r²SCAN+rVV10 run on amorphous Al75Sr15La10 oxynitride with 36% N (remark: a learned potential made the glass; this method failed its lab check; its conductivities tend to be low) finished: thermal conductivity (Allen-Feldman, 300 K) = 0.948 W/m-K, D_th at room temperature = 0.436 mm²/s
r²SCAN+rVV10 with HSE06 band edges run on AgInTe2 [I-42d], In_Te defect finished: ZPL (h⁺ capture at q = 0) = 0.50 eV, structural relaxation energy after a defect of charge 0 captures a hole = 0.13 eV, average phonon energy for hole capture in charge state 0 = 11 meV, lower bound on the Huang–Rhys factor S for hole capture in charge state 0 = 12.4, classical hole capture barrier (q = 0) = 0.26 eV, luminescence band maximum for radiative capture of a hole by the defect with charge 0 = 0.37 eV
r2SCAN meta-GGA run on BaLa2Ga6 [P6/mmm] (remark: metallic, and in good metals electrons carry most of the heat) finished: ratio of bulk modulus to shear modulus = 1.32, compressional wave velocity = 4.49 km/s, transverse sound velocity = 2.75 km/s, mean acoustic wave velocity = 3.04 km/s, θ_D = 308 K, amorphous limit of the lattice thermal conductivity = 0.64 W/m-K
r2SCAN meta-GGA run on monoclinic BaIrO3 [C2/m], Vac_Ir^{0} defect, site 4i at 0.42 0 0.33, Ir-rich finished: unrelaxed formation energy E_f = 3.86 eV, net magnetic moment change Δμ = 2.5 μB
r2SCAN meta-GGA run on La3InO6 [Cmc21] finished: electron band mass = 0.60 m_e
r2SCAN meta-GGA run on ScHf3 [Imm2] finished: ε_2^inter(0.5 eV) = 43, ε_2^inter(0.75 eV) = 41, ε_2^inter(1 eV) = 37, ε_2^inter(1.25 eV) = 26, ε_2^inter(1.5 eV) = 22, ε_2^inter(2 eV) = 21
PET-OMat-S (machine-learned potential) run on Sr2Rh2Fe [Immm] (remark: not the ground state) finished: formation enthalpy = -0.09 eV per atom
r²SCAN with spin–orbit coupling run on BaMnCr2O8 [P-3m1] finished: magnetic anisotropy constant K = -0.067 MJ/m³, magnetic anisotropy energy (MAE) = -0.079 meV per magnetic atom, spin part of the magnetisation = 0.31 T
RPBE run on KBa7Ni9Ru3Zn4GeAs15 (001) [Pmm2] (remark: on the first side of (001), next to Ge) finished: E_ads(dissociated H2, adjacent fragments, RPBE) = 0.28 eV
r2SCAN meta-GGA run on AgAlSeS [Cc] finished: VB1–VB2 splitting = 0.26 eV
r²SCAN+rVV10 with HSE06 band edges run on CsTbZnSe3 [Cmcm], N_Se defect, site 4c at 0 0.95 0.25, in the growth that favours it most (remark: further charges may be stable) finished: midgap formation energy = 1.26 eV
r2SCAN meta-GGA run on Y4RuIr [P21/c] finished: intraband plasma frequency = 2.37 eV, root-mean-square Fermi velocity = 3.46 ×10⁵ m/s, product of resistivity and mean free path = 31.7 ×10⁻¹⁶ Ω m², lowest free-carrier plasma energy = 2.33 eV, largest principal plasma frequency = 2.41 eV, resistivity–mean free path product along the best axis = 30.5 ×10⁻¹⁶ Ω m²
HSE06 hybrid DFT run on Pr2MgCrO6 [P-1] (remark: 4f levels left out) finished: calculated VBM–CBM gap = 2.50 eV
r2SCAN meta-GGA run on Be4HfN4 [R3m], Vac_N^{0} defect finished: change in total cell magnetization due to one vacancy = 0.00 μB
r²SCAN+rVV10 with HSE06 band edges run on WSe2 on PtSe2 (remark: this method failed a lab check: barrier for holes) finished: ΔE_v (PtSe2 relative to WSe2) = -0.544 eV
HSE06 hybrid DFT run on ScGa2Al4P7 [Imm2] finished: calculated minimum vertical band gap = 2.111 eV
r²SCAN+rVV10 run on Ba3Se2S [Immm] finished: mean Ba on-site force constant = 70 N/m, mean Se on-site force constant = 62 N/m, mean S on-site force constant = 55 N/m
SOGGA run on Ag12AuIn3 [P4/mmm] finished: N(E) within ~0.4 eV of E_F = 0.295 states/eV per atom
r²SCAN+rVV10 run on CaGaSb [Cmcm] finished: minimum Ga–Ga interatomic distance = 2.57 Å, Ga–Sb nearest-neighbor distance = 2.76 Å, Ca–Sb nearest-neighbor distance = 3.18 Å
r2SCAN meta-GGA run on Mg2Ni3Ge [P63/mmc] finished: free-carrier plasma energy without interband screening = 3.50 eV, lowest of the three principal unscreened plasma energies = 2.85 eV, position of the lowest plasmon resonance = 16.50 eV, −ε′/ε″ (633 nm) = 0.65, solar energy absorption of an opaque layer = 37 %, luminous transmittance of a 10 nm thick film = 34 %
r2SCAN meta-GGA run on LiUO2(BO3) [P21/c] finished: B–O nearest-neighbor distance = 1.37 Å, U–O nearest-neighbor distance = 1.80 Å, Li–O nearest-neighbor distance = 1.96 Å
r²SCAN+U run on SrMn(BO3)2 [R-3] finished: calculated direct gap E_g^dir = 2.58 eV
r²SCAN+U run on Ni2ScGeO6 [P1] finished: spacing between the uppermost valence band and the next one of like spin = 0.22 eV
r²SCAN+rVV10 run on SrSbAs [P21/m] finished: ε_1 at 633 nm = -6.8, imaginary part of the dielectric function at 633 nm = 14
r²SCAN+rVV10 run on C18H10F2N2O4 [P21/c] finished: convex hull distance ΔE_hull = 324 meV/atom, E_coh = 5.40 eV per atom, ρ = 1.71 g cm⁻³
HSE06 with spin–orbit coupling run on HfTi2Pt4Sb4 [I-42m], valence-band holes finished: maximum S²σ/τ at room temperature = 16 ×10¹⁰ W/(m K² s), maximum S²σ/τ at 600 K = 41 ×10¹⁰ W/(m K² s), maximum S²σ/τ at 900 K = 56 ×10¹⁰ W/(m K² s)
PET-MAD-S 1.6 (machine-learned potential) run on TiRhCuSn [F-43m], Hf substituting for Ti, 1 in 8 finished: substitutional energy = -0.20 eV
r2SCAN meta-GGA run on Sc2In3 [Fdd2] finished: mean Bader basin volume V_Bader of Sc = 13.6 Å^3, mean Bader basin volume V_Bader of In = 29.2 Å^3
GLLB-SC run on cubic CaSiO3 perovskite finished: calculated VBM–CBM gap = 7.39 eV
HSE06+D3 run on CTe2 [Pbcn] finished: calculated VBM–CBM gap = 1.58 eV
r²SCAN+rVV10 run on Ba2NiP2 [C2/m] finished: stiffness coefficient c44 = 30.5 GPa, stiffness coefficient c55 = 41.5 GPa, stiffness coefficient c66 = 27.7 GPa, stiffness coefficient c15 = 3.8 GPa, stiffness coefficient c25 = 6.7 GPa, stiffness coefficient c35 = -0.5 GPa
r²SCAN with spin–orbit coupling run on Ni4Al [I4/m] finished: spin part of the magnetisation = 0.33 T